Computed values

With r²SCAN, we obtain for Nb6AlSn in Pm-3 a volume of the unit cell of 144.2 Å³, a number of formula units Z of 1 and a volume per atom of 18.03 Å³.

Calculations on BiSeI in Pnma with OFR2 yield a unit cell volume (Z = 4) of 392.2 Å³ and a volume per atom of 32.68 Å³.

With SevenNet-l3i5 (machine-learned potential), we obtain for Cu2ClF in P4/mmm (remark: doubtful: it relaxed to a cell whose proportions differ from the given one's by over 8%) a volume of the unit cell of 61.23 Å³ and a number of formula units Z of 1.

With Stillinger-Weber (force field), we obtain for Zn₂SeTe in No. 156 a unit cell volume of 102.6 Å³ and a number of formula units Z of 1.

Calculations on hcp hafnium metal with r²SCAN yield a unit-cell volume (2 atoms) of 44.47 Å³ and a volume per atom of 22.23 Å³.

With PET-OMat-S (machine-learned potential), we obtain for silver(I) sulfide in No. 11 (remark: doubtful: it relaxed to a cell whose proportions differ from the given one's by over 8%) a cell volume V of 136.5 Å³, a number of atoms in the cell of 6 and a volume per atom of 22.75 Å³.

With GGA-PBEsol, we obtain for MgY2ScN in P4/mmm a unit-cell volume (Z = 1) of 104.5 Å³.

With HSE, we obtain for the tantalum tungsten germanide TaWGe₂ in No. 6 a unit-cell volume (Z = 1) of 65.84 Å³.

With vdW-DF3-opt1, we obtain for HfSnS₂Te₂ in No. 164 a volume of the conventional unit cell of 154.0 Å³ and a number of formula units Z of 1.

Calculations on the calcium titanium oxide CaTi₂O₅ in No. 59 with HSE yield a unit cell volume of 208.2 Å³, a number of formula units Z of 2 and a volume per atom of 13.01 Å³.

Calculations on Th₄Si₃GeSe₄ in No. 12 with MACE-MPA-0 (machine-learned potential) yield a unit-cell volume of 566.4 Å³ and a number of atoms in the cell of 24.

With HSE, we obtain for MgCd₄S₃TeSe in No. 6 a unit cell volume of 551.3 Å³ and a number of atoms in the cell of 20.